Simulation summary

Q: What does LDA give for CrHfN2 in I41/amd?
A: The volume of the unit cell is 158.4 Å³, the number of formula units Z is 4 and the volume per atom is 9.897 Å³.

Q: What does r2SCAN+rVV10 give for CrN2Se2 in C2/m?
A: The volume of the unit cell is 201.8 Å³ and the number of formula units Z is 2.

Q: What does r2SCAN+rVV10 give for Ag3SCl in R3?
A: The volume of the unit cell (hexagonal axes, Z = 3) is 315.9 Å³.

Q: What does PET-OMat-S (machine-learned potential) give for ordered Hf0.4Zr0.6N in I4/mmm?
A: The volume of the unit cell (20 atoms) is 238.8 Å³.

Q: What does OFR2 give for MgZn2Al3 in Cmmm?
A: The volume of the unit cell is 193.6 Å³ and the number of atoms in the cell is 12.

Q: What does r²SCAN give for WMn2B4 in Immm?
A: The volume of the unit cell is 119.4 Å³ and the number of atoms in the cell is 14.

Q: What does r²SCAN give for CrTi4N5 in C2/m?
A: The volume of the unit cell (20 atoms) is 187.4 Å³.

Q: What does GGA-PBEsol give for rock-salt CdSe?
A: The volume of the unit cell (Z = 4) is 179.0 Å³.